First-principles data

Calculations on Ta2CTe2 (space group R-3m) with r2SCAN+rVV10 yield a NN Ta–C separation of 2.26 Å and a NN Ta–Te separation of 2.81 Å. With r2SCAN+rVV10, we obtain for C5H3Br2Cl2HgN (space group P21/c) a NN C–H separation of 1.08 Å, a NN C–N separation of 1.33 Å, a nearest-neighbour spacing d(C–C) of 1.39 Å, a NN C–Cl separation of 1.72 Å and a NN Hg–Br separation of 2.50 Å. With r2SCAN+rVV10, we obtain for CrV2Se6 (space group C2/m) a NN V–Se separation of 2.47 Å and a NN Cr–Se separation of 2.48 Å. With r2SCAN, we obtain for Ra2Os7O18 (space group P-1) a NN Os–O separation of 1.80 Å and a NN Ra–O separation of 2.76 Å. With r2SCAN+U, we obtain for Cu2Fe3Nb(PO4)6 (space group P1) a NN P–O separation of 1.50 Å, a NN Fe–O separation of 1.91 Å, a NN Nb–O separation of 1.91 Å and a NN Cu–O separation of 1.99 Å. Calculations on Mg8CoSn2 (space group C2/m) with r2SCAN yield a NN Mg–Co separation of 2.57 Å, a NN Mg–Sn separation of 2.99 Å and a nearest-neighbour spacing d(Mg–Mg) of 3.01 Å. Calculations on SrPd2Si2 (space group Fddd) with r2SCAN yield a NN Pd–Si separation of 2.42 Å and a NN Sr–Pd separation of 3.25 Å. Calculations on Sr2Sc2Bi2P (space group I4/mmm) with r2SCAN+rVV10 yield a NN Sc–P separation of 2.48 Å, a NN Sr–P separation of 2.94 Å and a NN Sc–Bi separation of 3.27 Å. Calculations on CmAg5 (space group F-43m) with r2SCAN yield a nearest-neighbour spacing d(Ag–Ag) of 2.75 Å and a minimum Cm–Ag interatomic distance of 3.24 Å. With r2SCAN+rVV10, we obtain for RbPrSe4 (space group P4/nbm) a nearest-neighbour spacing d(Se–Se) of 2.40 Å, a NN Pr–Se separation of 3.08 Å and a NN Rb–Se separation of 3.53 Å. With r2SCAN, we obtain for Pd5Cu2Au4 (space group C2/m) a nearest-neighbour spacing d(Au–Au) of 2.70 Å, a NN Pd–Cu separation of 2.70 Å, a nearest-neighbour spacing d(Pd–Pd) of 2.71 Å and a NN Pd–Au separation of 2.75 Å. With r2SCAN+rVV10, we obtain for Cu2UI8 (space group C2/m) a NN Cu–I separation of 2.54 Å and a NN U–I separation of 2.99 Å. Calculations on Sc6Ni16Ga7 (space group Fm-3m) with r2SCAN yield a NN Ni–Ga separation of 2.37 Å and a NN Sc–Ni separation of 2.74 Å. With r2SCAN, we obtain for InSbS4 (space group Imma) a NN Sb–S separation of 2.49 Å and a NN In–S separation of 2.62 Å. Calculations on Ti2Ta2In (space group I4/mmm) with r2SCAN yield a NN Ti–Ta separation of 2.82 Å and a NN Ti–In separation of 2.95 Å. With r2SCAN+rVV10, we obtain for Rb2NaInCl6 (space group P21/c) a NN In–Cl separation of 2.52 Å, a NN Na–Cl separation of 2.71 Å and a NN Rb–Cl separation of 3.29 Å.